Calculated properties

formula & symmetry & method & calculated smallest direct gap [eV] \\
\hline
SrPdH$_{6}$ & No. 166 & hybrid DFT (HSE06) & 3.551 \\